First-principles data

According to DFT-r2SCAN, the neutral Te vacancy (V_Te) in monoclinic La4SbAs2Te (space group P2/m) (32-atom cell) has a DOS within ~0.4 eV of E_F of 0.414 states/eV per atom.
According to DFT-PBEsol, orthorhombic Rh2Pt (space group Pnma) has a DOS within ~0.4 eV of E_F of 1.532 states/eV per atom.
At the HSE12s level, rhombohedral In3B4P4As3 (space group R3m) shows a DOS within ~0.4 eV of E_F of 0.206 states/eV per atom.
According to DFT (LDA), trigonal TaSn3SSe7 (space group P3m1) (-1% biaxial strain in the (0001) plane) has a DOS within ~0.4 eV of E_F of 0.220 states/eV per atom.
At the DFT (LDA) level, Ba substituting for La in LaPd5P (space group P4/mmm) (1 in 4) shows a DOS within ~0.4 eV of E_F of 0.355 states/eV per atom.
According to DFT (LDA), Sc substituting for Nb in TiTaNb2Co8 (space group P-4m2) (1 in 4) has a DOS within ~0.4 eV of E_F of 1.417 states/eV per atom and a maximum atom-resolved spin moment of 0.001 μB.
At the HISS level, Bi incorporated on the Ge sublattice (Bi_Ge) (site 1 of 5) in monoclinic Sn3Si5C3Ge5 (space group Pm) (1 in 10) shows a DOS within ~0.4 eV of E_F of 0.110 states/eV per atom.
According to MS2, W2B (space group Pbcn) has a DOS within ~0.4 eV of E_F of 0.411 states/eV per atom.
According to rVV10, ZrSn3S7Te (space group P3m1) has a DOS within ~0.4 eV of E_F of 0.241 states/eV per atom.
According to DFT (LDA), HfRuSi (space group Pnma) (remark: doubtful: the average over energy may be far from the value at the Fermi level itself, and can even change the other way) has a DOS within ~0.4 eV of E_F of 0.476 states/eV per atom.
At the rev-vdW-DF2 level, trigonal ordered NbTe0.25S1.75 (space group P3m1) (+1.12% shear strain between [11-20] and [0001]) shows a DOS within ~0.4 eV of E_F of 0.537 states/eV per atom, an E_strain of 0.130 meV atom⁻¹ and a shear stress τ of 0.184 GPa.
At the DFT-PBEsol level, FeNi9Cu2 (space group P4/mmm) shows a DOS within ~0.4 eV of E_F of 1.183 states/eV per atom, a spin polarization near the Fermi level of -50.91 % and a maximum atom-resolved spin moment of 2.742 μB.